okayamalite (B₂Ca₂O₇Si) / PBEsol / conventional cell volume (24 atoms): 241.2 Å³
Be₂P₄PbSi (No. 82) / PET-OMat-S (machine-learned potential) / unit cell volume: 302.6 Å³ / number of formula units Z: 2
Ga₄Pr₉ (No. 87) / r²SCAN / volume of the unit cell (Z = 2): 779.0 Å³ / volume per atom: 29.96 Å³
Ag₂GeHgS₂Te₂ (No. 42) / HSE06 / cell volume V (32 atoms): 892.2 Å³